Computed values

With DFT (r2SCAN), we obtain for rhombohedral Cl2 P1 Zr2 [R3̄m] a mean in-plane plasma energy ħω_p from r²SCAN of 5.35 eV.